Within r2SCAN meta-GGA, Zn₃CrN₄ (Pmn2₁, orthorhombic) is found to have a Zn 3d orbital occupancy per atom of 9.9, an occupied Zn 3d band center relative to the valence band maximum of -5.85 eV, a Cr 3d orbital occupancy per atom of 4.2, an occupied Cr 3d band center relative to the valence band maximum of -3.68 eV, a N 2p orbital occupancy per atom of 4.4 and an occupied N 2p band center relative to the valence band maximum of -3.15 eV.
Within r2SCAN+rVV10, PtSnSe₄ (P2/m, monoclinic) is found to have a phonon free energy Fph(50 K) of 28 meV per atom, a phonon free energy Fph(100 K) of 24 meV per atom, a phonon free energy Fph(200 K) of 3 meV per atom, a phonon free energy Fph(298 K) of -28 meV per atom, a phonon free energy Fph(600 K) of -168 meV per atom and a phonon free energy Fph(1000 K) of -413 meV per atom.